[DFT-r2SCAN] Mg2Pt9Sn [#123]: number of electrons in occupied 5d states per Pt atom = 9.0, Pt 5d-band center vs. E_F (occupied states) = -3.30 eV, number of electrons in occupied 5s states per Sn atom = 1.5, Sn 5s-band center vs. E_F (occupied states) = -7.75 eV, number of electrons in occupied 5p states per Sn atom = 2.5, Sn 5p-band center vs. E_F (occupied states) = -5.19 eV
[DFT-r2SCAN] ScIrGa4 [#63]: number of electrons in occupied 4p states per Ga atom = 2.1, Ga 4p-band center vs. E_F (occupied states) = -3.88 eV
[DFT-r2SCAN] Ba2PbOsO6 [#2]: number of electrons in occupied 5p states per Ba atom = 5.9, Ba 5p-band center vs. E_F (occupied states) = -12.21 eV, number of electrons in occupied 6s states per Pb atom = 1.8, Pb 6s-band center vs. E_F (occupied states) = -6.44 eV, number of electrons in occupied 6p states per Pb atom = 0.9, Pb 6p-band center vs. E_F (occupied states) = -4.55 eV
[DFT-r2SCAN] Ba2MgZn3Si4 [#115]: number of electrons in occupied 5p states per Ba atom = 6.0, Ba 5p-band center vs. E_F (occupied states) = -13.31 eV, number of electrons in occupied 3d states per Zn atom = 10, Zn 3d-band center vs. E_F (occupied states) = -7.45 eV, number of electrons in occupied 3p states per Si atom = 3.8, Si 3p-band center vs. E_F (occupied states) = -2.33 eV
[DFT-r2SCAN] Zr5Ni2Rh [#140]: number of electrons in occupied 4d states per Zr atom = 3.1, Zr 4d-band center vs. E_F (occupied states) = -1.94 eV, number of electrons in occupied 3d states per Ni atom = 8.8, Ni 3d-band center vs. E_F (occupied states) = -2.35 eV, number of electrons in occupied 4d states per Rh atom = 8.2, Rh 4d-band center vs. E_F (occupied states) = -3.28 eV
[DFT-r2SCAN] Ca2Pd4GaSb3 [#115]: number of electrons in occupied 5s states per Sb atom = 1.6, Sb 5s-band center vs. E_F (occupied states) = -9.95 eV, number of electrons in occupied 5p states per Sb atom = 3.7, Sb 5p-band center vs. E_F (occupied states) = -3.44 eV
[DFT-r2SCAN] Rb2LiYbF6 [#225]: number of electrons in occupied 2p states per F atom = 5.7, centre of gravity of the occupied F 2p states with respect to the top of the valence band = -2.84 eV
[DFT-r2SCAN] Sc6Ga2Al [#71]: number of electrons in occupied 3d states per Sc atom = 1.8, Sc 3d-band center vs. E_F (occupied states) = -1.18 eV, number of electrons in occupied 4s states per Ga atom = 1.2, Ga 4s-band center vs. E_F (occupied states) = -6.53 eV, number of electrons in occupied 4p states per Ga atom = 2.8, Ga 4p-band center vs. E_F (occupied states) = -2.04 eV
[DFT-r2SCAN] Mg6Rh2Pd [#164]: number of electrons in occupied 4d states per Rh atom = 9.0, Rh 4d-band center vs. E_F (occupied states) = -2.11 eV, number of electrons in occupied 4d states per Pd atom = 9.7, Pd 4d-band center vs. E_F (occupied states) = -3.44 eV
[r2SCAN+rVV10] AuAlTe2 [#72]: number of electrons in occupied 5d states per Au atom = 9.8, centre of gravity of the occupied Au 5d states with respect to the top of the valence band = -3.15 eV, number of electrons in occupied 3p states per Al atom = 1.8, number of electrons in occupied 5s states per Te atom = 1.7, centre of gravity of the occupied Te 5s states with respect to the top of the valence band = -11.14 eV, number of electrons in occupied 5p states per Te atom = 4.4
[DFT-r2SCAN] Sc4Ni3Au [#166]: number of electrons in occupied 3d states per Sc atom = 1.9, Sc 3d-band center vs. E_F (occupied states) = -2.18 eV, number of electrons in occupied 3d states per Ni atom = 8.9, Ni 3d-band center vs. E_F (occupied states) = -2.01 eV, number of electrons in occupied 5d states per Au atom = 9.5, Au 5d-band center vs. E_F (occupied states) = -5.61 eV
[DFT-r2SCAN] BaMgPd2 [R-3m]: number of electrons in occupied 5p states per Ba atom = 6.0, Ba 5p-band center vs. E_F (occupied states) = -13.71 eV, number of electrons in occupied 4d states per Pd atom = 9.7, Pd 4d-band center vs. E_F (occupied states) = -2.62 eV
[DFT-r2SCAN] Ni2B [I4/mcm]: number of electrons in occupied 3d states per Ni atom = 8.8, Ni 3d-band center vs. E_F (occupied states) = -2.36 eV, number of electrons in occupied 2p states per B atom = 2.7, B 2p-band center vs. E_F (occupied states) = -5.46 eV
[r2SCAN+U] Ba4Ta3VO12 [#229]: number of electrons in occupied 2p states per O atom = 5.0, O 2p-band center vs. E_F (occupied states) = -5.87 eV
[DFT-r2SCAN] YCo6As4 [#187]: number of electrons in occupied 4d states per Y atom = 2.4, number of electrons in occupied 3d states per Co atom = 7.9, Co 3d-band center vs. E_F (occupied states) = -2.01 eV, number of electrons in occupied 4s states per As atom = 1.6, As 4s-band center vs. E_F (occupied states) = -12.49 eV, number of electrons in occupied 4p states per As atom = 3.7
[r2SCAN+rVV10] Y8Sn3BiTe4 [#166]: number of electrons in occupied 5p states per Te atom = 4.6, Te 5p-band center vs. E_F (occupied states) = -4.03 eV
[DFT-r2SCAN] Nb4InB2As [P-6m2]: number of electrons in occupied 2p states per B atom = 2.4, B 2p-band center vs. E_F (occupied states) = -2.92 eV, number of electrons in occupied 4s states per As atom = 1.5, As 4s-band center vs. E_F (occupied states) = -11.70 eV, number of electrons in occupied 4p states per As atom = 3.5, As 4p-band center vs. E_F (occupied states) = -3.73 eV
[r2SCAN+rVV10] CsRbTl2Br8 [#82]: number of electrons in occupied 5p states per Cs atom = 6.0, centre of gravity of the occupied Cs 5p states with respect to the top of the valence band = -6.20 eV, number of electrons in occupied 4p states per Rb atom = 6.0, centre of gravity of the occupied Rb 4p states with respect to the top of the valence band = -8.94 eV, number of electrons in occupied 6s states per Tl atom = 1.1, centre of gravity of the occupied Tl 6s states with respect to the top of the valence band = -5.59 eV
[r2SCAN+rVV10] C12H15ClN4O3 [#2]: number of electrons in occupied 2p states per N atom = 3.6, centre of gravity of the occupied N 2p states with respect to the top of the valence band = -5.82 eV, number of electrons in occupied 3p states per Cl atom = 5.7, centre of gravity of the occupied Cl 3p states with respect to the top of the valence band = -0.95 eV
[DFT-r2SCAN] Ba3HfNb4O15 [#100]: number of electrons in occupied 2p states per O atom = 5.0, centre of gravity of the occupied O 2p states with respect to the top of the valence band = -2.34 eV
[DFT-r2SCAN] CuAgIn4 [I4/mcm]: number of electrons in occupied 3d states per Cu atom = 9.7, Cu 3d-band center vs. E_F (occupied states) = -3.35 eV, number of electrons in occupied 4d states per Ag atom = 9.7, Ag 4d-band center vs. E_F (occupied states) = -5.40 eV, number of electrons in occupied 5s states per In atom = 1.2, In 5s-band center vs. E_F (occupied states) = -5.19 eV
[DFT-r2SCAN] Ti3Fe2Ru [#123]: number of electrons in occupied 3d states per Ti atom = 2.9, Ti 3d-band center vs. E_F (occupied states) = -2.28 eV, number of electrons in occupied 3d states per Fe atom = 7.0, Fe 3d-band center vs. E_F (occupied states) = -1.85 eV, number of electrons in occupied 4d states per Ru atom = 7.4, Ru 4d-band center vs. E_F (occupied states) = -2.89 eV
[DFT-r2SCAN] Hf2Ni2Sn [#65]: number of electrons in occupied 5d states per Hf atom = 3.1, Hf 5d-band center vs. E_F (occupied states) = -2.62 eV, number of electrons in occupied 3d states per Ni atom = 8.8, Ni 3d-band center vs. E_F (occupied states) = -2.47 eV, number of electrons in occupied 5s states per Sn atom = 1.4, Sn 5s-band center vs. E_F (occupied states) = -8.05 eV
[r2SCAN+U+rVV10] K2MoBr4F2 [#69]: number of electrons in occupied 2p states per F atom = 5.5, centre of gravity of the occupied F 2p states with respect to the top of the valence band = -4.06 eV